Ca3 Ge3 Pd1(010) surface in Cmcm, No. 63 | r²SCAN | E_ad (intact H2, r2SCAN) -0.06 eV